Simulation summary

r2SCAN predicts that WAl4 (Cm) has a formation energy of -0.15 eV/atom.

r2SCAN+rVV10 predicts that C7H5Cl2NO2 (P212121) has a formation energy of -0.22 eV/atom.

r2SCAN predicts that a random alloy of V3Ge0.25As0.75 (Pm-3n) has a formation energy of -0.49 eV/atom.

r2SCAN predicts that Zr2C (P-3m1) has a formation energy of -0.70 eV/atom.

r2SCAN gives Sc2GeSb (Cmcm) a formation energy of -0.94 eV/atom.

PBEsol gives ZrGa15Zn8O32 (R-3m) a formation energy of -1.89 eV/atom.

r2SCAN gives Hf11N12 (P-1) a formation energy of -1.91 eV/atom.

rev-vdW-DF2 gives V2Se5 (Pmmn) (remark: doubtful: it includes the strain energy of another functional's geometry) a formation energy of -0.31 eV/atom.

HSE06 predicts that AuSnBi (F-43m) has a formation energy of -0.01 eV/atom.

PBEsol predicts that Ca2K2I5Br (Amm2) has a formation energy of -1.81 eV/atom.

r2SCAN+rVV10 predicts that Hg2Mg2Te3I2 (P-4m2) has a formation energy of -0.67 eV/atom.

HSE06 predicts that Cd2Si2Sb3P (C2) (remark: doubtful: it includes the strain energy of another functional's geometry) has a formation energy of -0.04 eV/atom.

PBEsol gives Au2Pt4Cd3Mg3 (I4/mmm) a formation energy of -0.52 eV/atom.

r2SCAN+rVV10 gives Nd2LiRbS4 (Cmcm) a formation energy of -2.11 eV/atom.

BEEF-vdW predicts that GaCo2Sc3 (P4/mmm) (FM spin arrangement) has a formation energy of -0.46 eV/atom.

PBEsol predicts that PbSnAu2Cu2O4 (C2) has a formation energy of -0.61 eV/atom.